HfTi5Al3 (space group P-6m2)
functional: r²SCAN
total magnetic moment per atom: 0.00 Bohr magnetons per atom

Mg2AgCuSb2 (space group R3m), Zn substituting for Cu, 1 in 4
functional: PET-OMat-S (machine-learned potential)
substitution energy: 0.56 eV

PbBrCl (space group Pmn2_1, orthorhombic)
functional: r²SCAN
cell volume per atom: 31.9 Å³/atom

barium uranium oxide Ba3UO6 (space group R-3, rhombohedral)
functional: r²SCAN
E_f: -3.28 eV atom⁻¹
measured: Ba3UO6 (phase not stated): formation enthalpy -3210.4 kJ/mol (298.15 K, solution calorimetry)

LiHfSn (space group P63/mmc)
functional: r²SCAN
total magnetic moment per atom: 0.00 Bohr magnetons per atom

NaFeO2 (space group P41212), double counting: following, kelvin: 600
functional: PBEsol+DMFT at 600 K, paramagnetic
DMFT spectral gap in the paramagnetic state: 3.9 eV
DMFT long-time local moment along one axis in the paramagnetic state, maximum over sites: 4.7 Bohr magnetons
maximum DMFT instantaneous local moment √⟨m_z²⟩: 4.69 Bohr magnetons

Ag5PSe4Cl2 (space group Amm2)
functional: r2SCAN+rVV10
maximum Brillouin figure of merit n⁷p²/(ρv): 1332.5 10⁻⁹ m² s/kg
mean refractive index change per unit pressure: 22.90 10⁻³ per GPa
maximum acousto-optic figure of merit M2 for longitudinal waves: 60.2 10⁻¹⁵ s³/kg

wurtzite AlAs (space group P6_3mc, hexagonal), (0001) plane strained biaxially by +3%, remaining dimensions unchanged
functional: HSE06@PBE
computed minimum direct band gap: 1.876 eV
measured: unstrained AlAs (F-43m): smallest direct gap 3.02 eV (298 K, at zone centre)